Calculated properties

According to DFT-r2SCAN, ZrSc2As2 [P4/mbm, No. 127] has an interband ε2 (3 eV) of 14 and an interband ε2 (5 eV) of 11.
At the DFT-r2SCAN level, NiGa2 [I4/mmm] shows an interband ε2 (3 eV) of 17 and an interband ε2 (5 eV) of 8.8.
At the DFT-r2SCAN level, Sc2SbO [Pmmn] shows an interband ε2 (0.5 eV) of 16, an interband ε2 (0.75 eV) of 10, an interband ε2 (1 eV) of 10, an interband ε2 (1.25 eV) of 10, an interband ε2 (1.5 eV) of 11 and an interband ε2 (2 eV) of 8.8.
According to DFT-r2SCAN, Ag4NiY5 [P4/mmm, No. 123] has an interband ε2 (0.5 eV) of 58, an interband ε2 (0.75 eV) of 40, an interband ε2 (1 eV) of 21, an interband ε2 (1.25 eV) of 11, an interband ε2 (1.5 eV) of 6.5 and an interband ε2 (2 eV) of 6.9.
At the DFT-r2SCAN level, Sr2IrO3 [Immm] shows an interband ε2 (0.5 eV) of 0.27, an interband ε2 (0.75 eV) of 0.89, an interband ε2 (1 eV) of 0.60, an interband ε2 (1.25 eV) of 0.46, an interband ε2 (1.5 eV) of 0.46 and an interband ε2 (2 eV) of 2.2.
According to DFT-r2SCAN, CoMn3 [P4/mmm, No. 123] has an interband ε2 (0.5 eV) of 30, an interband ε2 (0.75 eV) of 16, an interband ε2 (1 eV) of 24, an interband ε2 (1.25 eV) of 26, an interband ε2 (1.5 eV) of 22 and an interband ε2 (2 eV) of 26.
According to DFT-r2SCAN, ZnRh4Y5 [P4/mmm, No. 123] has an interband ε2 (3 eV) of 8.7 and an interband ε2 (5 eV) of 9.5.
At the DFT-r2SCAN level, Ni2GeTe [Pmmn, No. 59] shows an interband ε2 (3 eV) of 12 and an interband ε2 (5 eV) of 8.5.
According to DFT-r2SCAN, HfRhZn3 [P21/m] has an interband ε2 (0.5 eV) of 33, an interband ε2 (0.75 eV) of 30, an interband ε2 (1 eV) of 38, an interband ε2 (1.25 eV) of 38, an interband ε2 (1.5 eV) of 34 and an interband ε2 (2 eV) of 24.
According to DFT-r2SCAN, Ni2NdB2C [I4/mmm, No. 139] has an interband ε2 (3 eV) of 12 and an interband ε2 (5 eV) of 6.3.
According to DFT-r2SCAN, Ga3MgSc [Cmcm, No. 63] has an interband ε2 (0.5 eV) of 68, an interband ε2 (0.75 eV) of 62, an interband ε2 (1 eV) of 49, an interband ε2 (1.25 eV) of 35, an interband ε2 (1.5 eV) of 31 and an interband ε2 (2 eV) of 26.
At the DFT-r2SCAN level, Al3Cu2Co [P4/mmm, No. 123] shows an interband ε2 (0.5 eV) of 28, an interband ε2 (0.75 eV) of 16, an interband ε2 (1 eV) of 14, an interband ε2 (1.25 eV) of 17, an interband ε2 (1.5 eV) of 25 and an interband ε2 (2 eV) of 25.